Compound  Symmetry  System  Method  Remark  Result  measured
Al$_{2}$SiO$_{5}$  Cmcm, #63  -  DFT-PBEsol  -  lowest optical phonon frequency at Γ (imaginary shown as negative) 158.1 cm-1; average ε$_{∞}$ 3.146; mean long-wavelength refractive index 1.774  Al2SiO5 (sillimanite, Pnma): refractive index = 1.66 (at 589 nm, single average value)
cubic ScPt$_{3}$(111) on top of cubic Xe(111)  -  -  r2SCAN+rVV10  -  d$_{min}$ (film–substrate) 3.33 Å; interface dipole 0.912 eV  -
V$_{5}$CrAl$_{2}$  I4/mmm, #139  -  DFT (r2SCAN)  -  AFM ordering temperature (T$_{N}$) 330 K; molecular-field ordering temperature 451 K; energy span of the magnon dispersion 491 meV; maximum spin wave speed c$_{max}$ 86 km/s  -
hydrogen (H)  Pa$\bar{3}$, #205  under an applied pressure of 2 GPa  r2SCAN+D3(BJ)  doubtful: two programs disagree under rVV10  V/N 7.4 Å^3/atom  -
Sr$_{2}$Au$_{4}$GaGe$_{3}$  P$\bar{4}$m2, #115  -  DFT (r2SCAN)  -  ε$_{2}$^inter(0.5 eV) 55; ε$_{2}$^inter(0.75 eV) 37; ε$_{2}$^inter(1 eV) 23; ε$_{2}$^inter(1.25 eV) 18; ε$_{2}$^inter(1.5 eV) 19; ε$_{2}$^inter(2 eV) 13  -
SmRe$_{4}$Si$_{2}$  P4$_{2}$/mnm, #136  -  DFT (r2SCAN)  -  wavelength of the dip in R(λ) 580 nm; reflectance at the local minimum of the reflection spectrum 48 %  -
BaIn$_{2}$P$_{2}$  P2$_{1}$/m, #11  -  hybrid DFT (HSE06)  -  N$_{v}$*K* for holes (HSE06) 1.6; smallest principal hole effective mass (HSE06) 0.45 m0; largest principal hole effective mass (HSE06) 1.24 m0; minimum same-k energy spacing between the topmost valence band and the next near the valence band maximum in HSE06 0.10 eV; assured p-type complexity factor at the HSE06 level 1.6; assured m*$_{DOS}$,h (HSE06) 0.93 m0  -
Y$_{3}$Ag$_{4}$Ga$_{2}$  C2/m, #12  -  DFT (r2SCAN)  -  enthalpy of formation -0.44 eV/atom  -
η-TiNi$_{3}$  -  holes  r2SCAN + SOC  The undoped crystal's own electrons and holes change the coefficient by 10 μV/K or more up to 10²¹ per cm³ at 300 K, up to 10²¹ at 600 K and up to 10²¹ at 900 K, and the second set's often at heavier doping and lower temperature too. Those values, of which some even have their sign reversed, hang on the overlap, and on giving electrons and holes the same relaxation time  Seebeck coefficient at 600 K and a carrier concentration of 1e+18 cm⁻³ 2 μV K⁻¹; Seebeck coefficient at 600 K and a carrier concentration of 1e+19 cm⁻³ 2 μV K⁻¹; Seebeck coefficient at 600 K and a carrier concentration of 1e+20 cm⁻³ 3 μV K⁻¹; Seebeck coefficient at 600 K and a carrier concentration of 1e+21 cm⁻³ 11 μV K⁻¹  -
Y$_{3}$ScIn$_{12}$  P4/mmm, #123  (1 1 4) face, Y$_{3}$ScIn$_{12}$-terminated, with Y$_{3}$ScIn$_{12}$ beneath  DFT (r2SCAN)  -  E$_{surf}$ 0.71 J m-2  -
Ta$_{2}$Sn  I4/mmm, #139  -  DFT (r2SCAN)  -  lowest optical phonon frequency at Γ (imaginary shown as negative) 154.1 cm-1; phonon-limited in-plane resistivity ρ$_{ab}$ at room temperature 20.57 μΩ-cm; phonon-induced electrical resistivity in the c direction at room temperature 16.64 μΩ-cm; electron-phonon coupling constant λ 0.306; electronic mean free path at room temperature 9.516 nm  -
MgPtO3  R3c  -  r2SCAN + SOC  The undoped crystal's own electrons and holes change the coefficient by 10 μV/K or more up to 10¹⁸ per cm³ at 900 K, and the second set's often at heavier doping and lower temperature too. Those values hang on the gap, and on giving electrons and holes the same relaxation time. r2SCAN usually makes a gap too narrow. HSE06 gives these bands a gap of 2.71 eV  intrinsic Seebeck coefficient at 900 K -422 μV K⁻¹  -
C$_{6}$H$_{14}$F$_{2}$N$_{2}$O$_{10}$Sn$_{2}$  P$\bar{1}$, #2  under an applied pressure of 2 GPa  rev-vdW-DF2  -  harmonic average of the effective mass of holes over crystal directions 2.225 m0  -
BiPdSe  P213  -  DFT (r2SCAN)  -  ε$_{2}$^inter(0.5 eV) 72; ε$_{2}$^inter(0.75 eV) 40; ε$_{2}$^inter(1 eV) 22; ε$_{2}$^inter(1.25 eV) 21; ε$_{2}$^inter(1.5 eV) 25; ε$_{2}$^inter(2 eV) 19  -
LaPdAl$_{3}$  Pnma, #62  -  DFT (r2SCAN)  -  ε$_{2}$^inter(3 eV) 13; ε$_{2}$^inter(5 eV) 8.5  -
LaScO3  P63/mmc  -  DFT (r2SCAN)  -  stiffness matrix element C$_{11}$ 220 GPa; stiffness matrix element C$_{12}$ 117 GPa; stiffness matrix element C$_{13}$ 110 GPa; stiffness matrix element C$_{33}$ 216 GPa; stiffness matrix element C$_{44}$ 82.2 GPa  -
Y3Ga3Zn2N2  R-3m  -  DFT (r2SCAN)  -  density of electronic states g(E) within roughly 0.4 eV on either side of the Fermi level 0.350 states/eV per atom  -
LiTlZrSe3  P21/m  -  r2SCAN+rVV10  -  ΔE(VB1–VB2) 0.27 eV  -
BaSrCu$_{2}$O$_{4}$  Amm2, #38  temperature: 300 K  DFT (r2SCAN)  -  phononic part of the thermal conductivity 3.6 W/mK; isotope-pure lattice thermal conductivity (LTC) 3.6 W/mK; phonon thermal conductivity κ$_{ph}$ in grains of size 100 nm 2.7 W/mK; thermal diffusivity α (lattice only) 1.6 mm²/s; isochoric heat capacity per unit volume 2.30 MJ/(m³ K); heat-capacity-weighted anharmonic phonon linewidth as a percentage of frequency 3.3  -
I4/mcm Pt3Ge(112) on Pnma MoO3(100)  -  -  r2SCAN+rVV10  -  d$_{min}$ (film–substrate) 2.02 Å; interface dipole -1.54 eV  -
Cd$_{2}$HgTe$_{3}$  Pmn2$_{1}$, #31  (1 0 0) face, 4.6 Å slab  GAM  -  computed minimum vertical band gap 1.655 eV  -
GaCrWO6  P42nm  at 300 K  r2SCAN+U  -  cubic anharmonic force as a percentage of the harmonic force at classical thermal displacements 14; four-phonon percentage of the total scattering rate of heat-carrying phonons 4; coherence contribution to lattice thermal conductivity in percent 5  -
Ni$_{4}$Rh$_{4}$Ga  I4/mmm, #139  -  DFT (r2SCAN)  -  computed band gap 0.00 eV  -
AgCd$_{2}$GaSe$_{2}$S$_{2}$  Cm, #8  -  r2SCAN+rVV10  -  modulus of elasticity in shear 15.2 GPa; Young's modulus 41.5 GPa; Poisson's ratio 0.37; mass per unit volume 5.26 g/cm3; K 51.9 GPa; A^U 0.56  -
FeRuO$_{4}$  P2$_{1}$/c, #14  -  r2SCAN+U and HSE06  -  highest polar LO phonon frequency 781 cm-1  -
MgZn3S4  I-42m  Zn on S's site  r2SCAN with HSE06 band edges  -  unpaired-electron count n$_{unp}$ at a net charge of +2 0.00; unpaired-electron count n$_{unp}$ at a net charge of +1 1; unpaired-electron count n$_{unp}$ at a net charge of 0 0.00; unpaired-electron count n$_{unp}$ at a net charge of -1 1  -
CaY$_{2}$Ge$_{2}$  P4/mbm, #127  -  DFT (r2SCAN)  -  modulus of elasticity in shear 50.1 GPa; Young's modulus 120 GPa; Poisson's ratio 0.20; mass per unit volume 4.88 g/cm3; K 67.3 GPa; A^U 0.18  -
rhombohedral PdCoO$_{2}$(0001) on a β-FeSi$_{2}$(201) substrate  -  -  r2SCAN+rVV10 with HSE06 band edges  this method failed a lab check: a barrier's change between two metals on one substrate  n-type Schottky barrier height 1.18 eV; p-type Schottky barrier height 0.45 eV  -
AuSnAs  C2, #5  -  HSE03  doubtful: the gap is so narrow that the bands may be crossed or inverted  computed band gap 0.14 eV  -
ScPdCuAu  I$\bar{4}$m2, #119  -  DFT (r2SCAN)  -  scandium 3d occupation number per atom 1.9; band center ε_3d − E$_{F}$ of occupied Sc states -2.78 eV; palladium 4d occupation number per atom 9.3; band center ε_4d − E$_{F}$ of occupied Pd states -3.35 eV; copper 3d occupation number per atom 9.7; band center ε_3d − E$_{F}$ of occupied Cu states -2.97 eV  -
CuPt-ordered GaAlAs2  R3m  Mg on Al's site, in the growth that favours it most  r2SCAN with HSE06 band edges  -  defect formation energy at mid-gap 0.41 eV  -
BaSr2O3  P-3m1  -  DFT (r2SCAN)  -  Ba RMS displacement per axis at 0 K 0.037 Å; Sr RMS displacement per axis at 0 K 0.040 Å; O RMS displacement per axis at 0 K 0.065 Å  -